DFT results

- Cd<sub>2</sub>SSe (space group Amm2, #38): rev-vdW-DF2 cell volume V 188.7 Å³, number of formula units Z 2
- Sn<sub>6</sub>O (space group P-31c, #163): rev-vdW-DF2 unit-cell volume 336.3 Å³, number of atoms in the cell 14
- stannous chloride (space group C2/m, #12): r2SCAN+rVV10 conventional cell volume (18 atoms) 486.9 Å³
- Mg<sub>6</sub>HgSe<sub>3</sub>Te<sub>4</sub> (space group R3m, #160): PET-MAD-S 1.6 (machine-learned potential) unit cell volume (hexagonal axes, Z = 3) 1292 Å³, volume per atom 30.77 Å³
- Ti<sub>6</sub>HfNb<sub>2</sub>In<sub>3</sub> (space group Cmmm, #65): DFT (PBEsol) unit cell volume 434.2 Å³, number of atoms in the cell 24
- GaIn2BP4 (space group Pm): DFT (r2SCAN) unit cell volume 161.9 Å³, number of atoms in the cell 8
- Al<sub>5</sub>GaN<sub>6</sub> (space group P31m, #157): MACE-MPA-0 (machine-learned potential) cell volume 130.2 Å³, number of atoms in the cell 12, volume per atom 10.85 Å³
- Fe2AsPTe2 (space group P-1): HSEsol volume of the unit cell (Z = 2) 197.3 Å³
- BaV<sub>2</sub>O<sub>5</sub>(SeO<sub>3</sub>) (space group Pnma, #62): DFT (r2SCAN) unit cell volume 680.2 Å³, number of atoms in the cell 48
- K4Zn2PbSn (space group Amm2): DFT (PBEsol) unit-cell volume (16 atoms) 557.2 Å³
- CrF3 (space group R-3c): r2SCAN+U unit cell volume (hexagonal axes, Z = 6) 278.4 Å³, volume per atom 11.60 Å³
- KFe<sub>2</sub>As<sub>2</sub> (space group I4/mmm, #139): r2SCAN+rVV10 conventional cell volume (10 atoms) 211.1 Å³, volume per atom 21.11 Å³